DFT results

Crystal & Space group & Case & Method & Result \\
\hline
AlPtMnTi & F$\bar{4}$3m, cubic & - & DFT-r2SCAN & Froehlich coupling parameter of the electron polaron 0.238; binding energy of the electron polaron 10 meV; effective mass of the electron polaron 1.0 m0; α$_h$ 0.177; hole polaron stabilization energy 7.6 meV; polaronic hole mass 0.62 m0 \\
Ca$_5$P$_3$F & P6$_3$/mcm, hexagonal & - & r2SCAN + SOC & thermoelectric power of the undoped crystal at 600 K with density-of-states scattering 814 μV/K; thermoelectric power of the undoped crystal at 900 K with density-of-states scattering 535 μV/K \\
Hf2Mn & Fd-3m & - & DFT-r2SCAN & bulk modulus 99 GPa \\
Rh2Al2Si & P-3m1 & on the lattice of Co2Al2Si & DFT-r2SCAN & C$_{33}$ 534.6 GPa; C$_{44}$ 128.4 GPa; Poisson's ratio ν$_H$ in the Hill approximation 0.352; longitudinal sound velocity v$_l$ (polycrystalline) 8.063 km s⁻¹; S-wave velocity of the polycrystalline material 3.853 km s⁻¹; elastic Debye temperature θ$_D$ 553.4 K \\